DFT results

Task: estimate the r²SCAN result for Y2Zr7N10 (P63/mmc).
Answer: total magnetic moment per formula unit 0.00 μB

Q: What does r²SCAN give for Pt3In4 (C2/m)?
A: The total magnetic moment per formula unit is 0.00 μB.